| Compound | Space group | Case | Theory | Remark | Result |
|---|---|---|---|---|---|
| ordered Hf0.5Zr0.5Re2 | F-43m | - | PBEsol | - | minimum optical phonon frequency ω_min at the Γ point (imaginary modes negative) 115.4 cm⁻¹ |
| La3RhAl3Ge2 | P-62m | - | PBEsol | - | minimum optical phonon frequency ω_min at the Γ point (imaginary modes negative) 87.09 cm⁻¹; ab-plane electron-phonon resistivity at 300 K 61.50 μΩ cm; phonon-induced electrical resistivity in the c direction at 300 K 42.15 μΩ cm; λ 0.279; electron mean free path at 300 K 6.306 nm |
| ordered In0.25Ga0.75P0.25As0.75 | R3m | under uniaxial strain of +3% in the [1-100] direction | r2SCAN | - | minimum optical phonon frequency ω_min at the Γ point (imaginary modes negative) 43.62 cm⁻¹ |
| SnSe2 | R-3m | - | rev-vdW-DF2 | - | minimum optical phonon frequency ω_min at the Γ point (imaginary modes negative) 98.70 cm⁻¹ |
| MgCd2Bi2 | P-3m1 | - | MACE-MPA-0 (machine-learned potential) | - | minimum optical phonon frequency ω_min at the Γ point (imaginary modes negative) 34.86 cm⁻¹ |
| full-Heusler HfRh2Al | - | - | r2SCAN | - | minimum optical phonon frequency ω_min at the Γ point (imaginary modes negative) 156.7 cm⁻¹ |
| CaIrRuSn2 | I-4m2 | - | vdW-DF3-opt1 | - | minimum optical phonon frequency ω_min at the Γ point (imaginary modes negative) 63.06 cm⁻¹ |
| Sc2AlN3 | Cmcm | - | PBEsol | - | minimum optical phonon frequency ω_min at the Γ point (imaginary modes negative) 105.9 cm⁻¹ |
| BaSrCa2P2O | I4mm | under uniaxial strain of +1% in the [001] direction | PBEsol | - | minimum optical phonon frequency ω_min at the Γ point (imaginary modes negative) 80.19 cm⁻¹ |
| ZnS | P3m1 | +2% biaxial strain parallel to (10-10) | PET-MAD-S 1.6 (machine-learned potential) | - | minimum optical phonon frequency ω_min at the Γ point (imaginary modes negative) 26.83 cm⁻¹ |
| KCuCl2 | I-42d | - | HSE06 | - | minimum optical phonon frequency ω_min at the Γ point (imaginary modes negative) 43.75 cm⁻¹ |
| hexagonal CrSi2 | - | -3% biaxial (0001) strain at constant perpendicular cell length | PBEsol | - | minimum optical phonon frequency ω_min at the Γ point (imaginary modes negative) 212.7 cm⁻¹ |
| anti-NiAs-type NbN | - | under uniaxial strain of +1.6% in the [0001] direction | SevenNet-l3i5 (machine-learned potential) | - | minimum optical phonon frequency ω_min at the Γ point (imaginary modes negative) 158.8 cm⁻¹ |
| K3Ga3S3Te2Se | P31m | in the Tl3Ga3S3Te2Se lattice | rVV10 | doubtful: a control may not isolate what it is meant to, or may not be quite as described | minimum optical phonon frequency ω_min at the Γ point (imaginary modes negative) 18.04 cm⁻¹ |
| TaNb2Cu6In3 | Cmmm | - | r2SCAN | - | minimum optical phonon frequency ω_min at the Γ point (imaginary modes negative) 48.55 cm⁻¹ |
| SrZn5 | P6/mmm | - | PBEsol | - | minimum optical phonon frequency ω_min at the Γ point (imaginary modes negative) 93.53 cm⁻¹ |
| Sr2SCl2 | R-3m | - | vdW-DF-cx | - | minimum optical phonon frequency ω_min at the Γ point (imaginary modes negative) 70.78 cm⁻¹ |
| PbGe2Si5 | Pmm2 | - | HSE06 | - | minimum optical phonon frequency ω_min at the Γ point (imaginary modes negative) 57.06 cm⁻¹ |
| LiSrZnF6 | P312 | +1.5% biaxial (0001) strain at constant perpendicular cell length | r2SCAN | - | minimum optical phonon frequency ω_min at the Γ point (imaginary modes negative) 82.48 cm⁻¹ |
| Ba2HfS2Se2 | I4/mmm | +2.4% biaxial strain parallel to (001) | PBEsol | - | minimum optical phonon frequency ω_min at the Γ point (imaginary modes negative) 42.14 cm⁻¹ |
| Nb2PtAl3 | Cmmm | - | PBEsol | - | minimum optical phonon frequency ω_min at the Γ point (imaginary modes negative) 68.56 cm⁻¹ |
| Al3BN3P | P3m1 | in the Ga3BN3P lattice | PBEsol+D3(BJ)-ATM | - | minimum optical phonon frequency ω_min at the Γ point (imaginary modes negative) 136.4 cm⁻¹ |
| Ba4O3 | P-43m | - | HSE06 | - | minimum optical phonon frequency ω_min at the Γ point (imaginary modes negative) 78.81 cm⁻¹ |
| YNaSSe | Cmmm | - | MACE-MPA-0 (machine-learned potential) | - | minimum optical phonon frequency ω_min at the Γ point (imaginary modes negative) 58.67 cm⁻¹ |